| formula | space group | method | result |
|---|---|---|---|
| Ni₄Mg₃O₈ | R3̄m | r2SCAN+U | unit cell volume (hexagonal axes) 431.6 Å³; number of atoms in the cell 45 |
| Ti2CoIn | P-1 | PET-OMat-S (machine-learned potential) | unit cell volume 135.5 Å³; number of atoms in the cell 8 |
| Mg₂SiGeAs₄ | I4̄ | SevenNet-0 (machine-learned potential) | unit cell volume 396.8 Å³; number of formula units Z 2; volume per atom 24.80 Å³ |
| wurtzite-derived Mg₂PN₃ | - | r2SCAN+D3(BJ) | unit cell volume (24 atoms) 255.4 Å³ |
| InPb₂F₇ | Cm | r2SCAN+rVV10 | unit cell volume (Z = 2) 296.8 Å³; volume per atom 14.84 Å³ |
| C15H13HgNOS2 | Cc | r2SCAN+rVV10 | unit cell volume 1435 Å³; number of formula units Z 4 |
| ZnCo₂Hf₂ | Immm | SevenNet-l3i5 (machine-learned potential) | unit cell volume (10 atoms) 156.2 Å³; volume per atom 15.62 Å³ |
| Hf₂O | Pnnm | HSE06 | unit cell volume (Z = 2) 91.81 Å³; volume per atom 15.30 Å³ |
| ScHf2B6 | P6/mmm | r2SCAN-L | unit cell volume 89.07 Å³; number of atoms in the cell 9 |
| W₂VSi₆ | C222 | r2SCAN | unit cell volume 235.4 Å³; number of formula units Z 2; volume per atom 13.08 Å³ |
| AlZr₆Mg | P4/mmm | r2SCAN | unit cell volume 173.6 Å³; number of formula units Z 1 |
| Al₅Pd₃Ru₃Ge | Cmm2 | r2SCAN | unit cell volume (24 atoms) 329.2 Å³ |
| Ca₃LaC₂N₄F₅ | Cm | HSE06 | unit cell volume (30 atoms) 393.9 Å³ |
| ZnMgO₂ | P4̄m2 | SevenNet-0 (machine-learned potential) | unit cell volume 49.52 Å³; number of atoms in the cell 4; volume per atom 12.38 Å³ |
| ZrGe2O6 | C222 | MACE-MPA-0 (machine-learned potential) | unit cell volume 358.2 Å³; number of atoms in the cell 18 |
| In4BiSb2Se | I-42m | GAM | unit cell volume (Z = 2) 637.2 Å³ |
| ZnCo₂Lu₃ | P4/mmm | PBEsol | unit cell volume (6 atoms) 106.4 Å³ |
| Ru6Rh7Co | P3m1 | PBE | unit cell volume (Z = 1) 192.3 Å³ |
| BeNa₂S₂ | Ibam | r2SCAN+rVV10 | unit cell volume (Z = 4) 361.2 Å³ |
| SnO₅S | Pnma | HSE06 | unit cell volume 368.2 Å³; number of formula units Z 4 |
| SnGe12Si | R3m | r2SCAN | unit cell volume (hexagonal axes) 984.6 Å³; number of atoms in the cell 42 |
| ZrO₅C₂ | P4/nmm | r2SCAN+rVV10 | unit cell volume 198.7 Å³; number of atoms in the cell 16 |
| NbNaO₃ | R3̄ | r2SCANh | unit cell volume (hexagonal axes) 1166 Å³; number of atoms in the cell 90; volume per atom 12.95 Å³ |
| VSr₂SbO₆ | P4/mmm | PBE | unit cell volume 129.0 Å³; number of atoms in the cell 10 |